{"formula": "monoclinic InCuTe2", "sg": "No. 12", "xc": "MACE-MPA-0 (machine-learned potential)", "cell volume V [Å³]": 203.2, "number of atoms in the cell": 8}
{"formula": "CaMg4Te5", "sg": "C2/m", "xc": "r2SCAN+rVV10", "volume of the unit cell [Å³]": 543.6, "number of atoms in the cell": 20}
{"formula": "CuAlSTe", "sg": "I212121", "xc": "PBEsol", "unit cell volume (16 atoms) [Å³]": 354.0}
{"formula": "CrMoSi3C5", "sg": "R3m", "xc": "HSE12s", "volume of the unit cell (hexagonal axes) [Å³]": 329.3, "number of formula units Z": 3}
{"formula": "Li3MoO4", "sg": "I-42m", "xc": "r2SCAN+U", "unit cell volume (64 atoms) [Å³]": 576.6, "volume per atom [Å³]": 9.010}
{"formula": "tetragonal Ga2Ni2PdRh", "sg": "No. 99", "xc": "PET-OMat-S (machine-learned potential)", "cell volume [Å³]": 81.74, "number of atoms in the cell": 6, "volume per atom [Å³]": 13.62}
{"formula": "hexagonal Ti6BSi2", "sg": "No. 189", "xc": "PBE", "unit cell volume (9 atoms) [Å³]": 132.3}
{"formula": "monoclinic RuPSe", "sg": "No. 14", "xc": "PET-OMat-S (machine-learned potential)", "unit cell volume (Z = 4) [Å³]": 199.4}
{"formula": "Rb2Pd3P2", "sg": "C2", "xc": "r2SCAN+rVV10", "unit cell volume [Å³]": 352.0, "number of formula units Z": 2}
{"formula": "T′-PdLa2O4", "xc": "r2SCAN+rVV10", "conventional cell volume (14 atoms) [Å³]": 205.5, "volume per atom [Å³]": 14.68}
{"formula": "cubic SnInSb", "sg": "No. 216", "xc": "PET-OMAD-S (machine-learned potential)", "conventional cell volume (12 atoms) [Å³]": 372.0}
{"formula": "MoBiAs", "sg": "Cmc21", "xc": "LDA", "unit cell volume [Å³]": 240.5, "number of atoms in the cell": 12, "volume per atom [Å³]": 20.04}
{"formula": "CdIn3GeN5", "sg": "P21", "xc": "r2SCAN", "unit cell volume [Å³]": 582.8, "number of formula units Z": 4, "volume per atom [Å³]": 14.57}
{"formula": "stannite CdCu2GeS4", "xc": "r2SCAN+rVV10", "unit cell volume (Z = 2) [Å³]": 312.3}
{"formula": "cubic AgKO", "sg": "No. 216", "xc": "WC", "unit-cell volume [Å³]": 212.8, "number of formula units Z": 4}
{"formula": "monoclinic TiFe2BaO6", "sg": "No. 5", "xc": "r2SCAN+U", "volume of the unit cell [Å³]": 476.4, "number of atoms in the cell": 40}
{"formula": "SrPtGa2Si", "sg": "Fmm2", "xc": "r2SCAN", "volume of the unit cell [Å³]": 395.7, "number of formula units Z": 4, "volume per atom [Å³]": 19.79}
{"formula": "monoclinic SbAsSSe2", "sg": "No. 12", "xc": "HSE06+D3(BJ)", "conventional cell volume [Å³]": 459.3, "number of formula units Z": 4, "volume per atom [Å³]": 22.96}
{"formula": "Si3Te4", "sg": "R-3m", "xc": "r2SCAN+rVV10", "cell volume (hexagonal axes) [Å³]": 536.9, "number of atoms in the cell": 21}
{"formula": "cubic GaPtGe", "sg": "No. 216", "xc": "HSE06", "cell volume V [Å³]": 212.4, "number of atoms in the cell": 12}
{"formula": "CuAu-ordered In0.5Al0.5As", "xc": "r2SCAN+rVV10", "volume of the unit cell (4 atoms) [Å³]": 100.9, "volume per atom [Å³]": 25.22}
{"formula": "tetragonal LaSi2NbO8", "sg": "No. 82", "xc": "PBEsol", "unit cell volume (24 atoms) [Å³]": 253.8}
{"formula": "tetragonal Ga5Cu3Ru", "sg": "No. 119", "xc": "rMS-RPBEl", "cell volume [Å³]": 281.2, "number of formula units Z": 2, "volume per atom [Å³]": 15.62}
{"formula": "Sn2Te3", "sg": "P-3m1", "xc": "rVV10", "volume of the unit cell [Å³]": 167.3, "number of formula units Z": 1, "volume per atom [Å³]": 33.46}
{"formula": "RbRh2Sb2", "sg": "I4/mmm", "xc": "r2SCAN+rVV10", "volume of the unit cell [Å³]": 259.8, "number of atoms in the cell": 10}
{"formula": "Zr6GeSi", "sg": "Amm2", "xc": "r2SCAN", "unit cell volume [Å³]": 337.6, "number of atoms in the cell": 16, "volume per atom [Å³]": 21.10}
{"formula": "orthorhombic AlPt2Si", "sg": "No. 31", "xc": "r2SCAN", "unit-cell volume [Å³]": 122.0, "number of atoms in the cell": 8}
{"formula": "cubic ZnPtLiNa", "sg": "No. 216", "xc": "r2SCAN", "unit cell volume (Z = 4) [Å³]": 247.7}
{"formula": "tetragonal Al2BeSiAs4", "sg": "No. 121", "xc": "r2SCAN+rVV10", "cell volume [Å³]": 332.5, "number of formula units Z": 2}
{"formula": "monoclinic C6H4N2Se", "sg": "No. 14", "xc": "HSE06+D3(BJ)", "cell volume V [Å³]": 617.9, "number of formula units Z": 4, "volume per atom [Å³]": 11.88}
{"formula": "ZrPbSi3Ge5", "sg": "Imm2", "xc": "PBEsol", "conventional cell volume (Z = 2) [Å³]": 488.0}
{"formula": "Mo6CaS8", "sg": "R-3", "xc": "GFN1-xTB (tight binding)", "unit-cell volume (hexagonal axes, 45 atoms) [Å³]": 797.0}